Computed values

When Ba6IrO in P-31m is calculated with GGA-PBEsol, the cell volume is 355.9 Å³ and the number of formula units Z is 1.
When HfLa<sub>2</sub>NiO<sub>6</sub> in R-3, rhombohedral is calculated with CHGNet 0.3.0 (machine-learned potential) (remark: not the ground state), the volume of the conventional unit cell (hexagonal axes, 30 atoms) is 394.9 Å³.
We ran SCAN on AlGa<sub>2</sub>InP<sub>4</sub> in P-4m2, tetragonal and found that its unit cell volume is 173.3 Å³ and its number of formula units Z is 1.
When Al3InAs2Sb2 in Fmm2 is calculated with GGA-PBE, the conventional cell volume (32 atoms) is 905.1 Å³.
We ran LDA on HgMg<sub>2</sub>Se<sub>4</sub>Zn in Pmm2, orthorhombic and found that its volume of the conventional unit cell is 199.0 Å³ and its number of formula units Z is 1.
When GeHf<sub>3</sub> in I-4, tetragonal is calculated with r²SCAN, the cell volume (Z = 8) is 648.3 Å³.
We ran HSEsol on ScCu2NiB in P4/mmm and found that its cell volume V is 61.20 Å³ and its number of atoms in the cell is 5.
When BaCdF4 in Cmc21 is calculated with WC (remark: doubtful: this method may have relaxed the cell to another structure than the given one), the cell volume (Z = 4) is 386.6 Å³ and the volume per atom is 16.11 Å³.
When Cu<sub>4</sub>GaO<sub>8</sub>Ta in I-4m2, tetragonal is calculated with r²SCAN, the volume of the conventional unit cell (Z = 2) is 320.1 Å³.
When CsTe<sub>5</sub>TiU in Pmma, orthorhombic is calculated with SevenNet-l3i5 (machine-learned potential), the unit-cell volume is 563.4 Å³ and the number of formula units Z is 2.
When Hf2Pd in I4/mmm is calculated with GGA-PBE, the cell volume V (6 atoms) is 117.7 Å³.
When B2 HfRu in Pm-3m, cubic is calculated with SCAN, the cell volume V is 32.87 Å³, the number of atoms in the cell is 2 and the volume per atom is 16.43 Å³.
When Al2O3 in R3m is calculated with GGA-PBE, the unit-cell volume (hexagonal axes, 15 atoms) is 140.3 Å³.
When Nb<sub>2</sub>PdTe<sub>6</sub> in C2/m, monoclinic is calculated with optB88-vdW, the volume of the conventional unit cell (18 atoms) is 519.8 Å³ and the volume per atom is 28.88 Å³.
When TaW4 in P-1 is calculated with GGA-PBEsol, the unit cell volume is 79.99 Å³ and the number of formula units Z is 1.
We ran MACE-MPA-0+D3(BJ) (machine-learned potential) on HfO<sub>8</sub>Ti<sub>3</sub> in Cm, monoclinic and found that its unit-cell volume (24 atoms) is 305.4 Å³.
When AuIn<sub>2</sub>SbTe<sub>2</sub> in I-4m2, tetragonal is calculated with HSE, the volume of the unit cell is 407.4 Å³ and the number of formula units Z is 2.
When Fe<sub>2</sub>O<sub>4</sub>Pb in Fd-3m, cubic is calculated with HSE (remark: not the ground state), the unit-cell volume (Z = 8) is 730.7 Å³.
We ran GGA-PBE on Rh<sub>3</sub>Te<sub>2</sub> in Cmcm, orthorhombic and found that its unit cell volume (20 atoms) is 367.8 Å³.
When O<sub>8</sub>TaTiV<sub>2</sub> in Pm, monoclinic is calculated with GGA-PBE, the unit cell volume is 131.1 Å³ and the number of atoms in the cell is 12.
We ran r2SCAN+U on NaSrCrF6 in P21/c and found that its cell volume is 493.2 Å³ and its number of atoms in the cell is 36.
We ran GGA-PBE on CCa<sub>2</sub>Hg<sub>2</sub>Te in P-6, hexagonal and found that its unit cell volume (Z = 3) is 442.4 Å³ and its volume per atom is 24.58 Å³.
We ran PET-MAD-S 1.6 (machine-learned potential) on LiSTeY in P3m1, trigonal and found that its unit cell volume (4 atoms) is 106.6 Å³ and its volume per atom is 26.64 Å³.
When B1 lithium chloride is calculated with vdW-DF-C09, the volume of the conventional unit cell (Z = 4) is 132.9 Å³.
We ran r²SCAN on Ba<sub>4</sub>Cs<sub>2</sub>Ge<sub>6</sub>Hf<sub>2</sub>N<sub>17</sub>Sc<sub>20</sub> in Immm, orthorhombic and found that its unit cell volume (102 atoms) is 1818 Å³.
We ran r²SCAN on W2Ta3 in C2/m and found that its volume of the unit cell (Z = 2) is 170.3 Å³.
We ran r²SCAN on BMg in R-3m, rhombohedral and found that its volume of the unit cell (hexagonal axes) is 151.5 Å³ and its number of atoms in the cell is 12.
When As<sub>2</sub>Cd<sub>2</sub>GePSbSi in P1, triclinic is calculated with LDA, the volume of the unit cell (8 atoms) is 194.8 Å³.
We ran HSE06+D3 on Hf4SnS5Se5 in P3m1 and found that its volume of the conventional unit cell (Z = 1) is 365.0 Å³.
We ran r2SCAN+rVV10 on GaS in R-3m and found that its unit cell volume (hexagonal axes, Z = 6) is 259.3 Å³.
We ran GGA-PBEsol on AlHKSb in R3m, rhombohedral and found that its unit cell volume (hexagonal axes) is 306.0 Å³ and its number of formula units Z is 3.
When S<sub>5</sub>Sb<sub>2</sub>Sc<sub>2</sub>Se in Pm, monoclinic is calculated with BEEF-vdW, the unit-cell volume is 255.7 Å³ and the number of formula units Z is 1.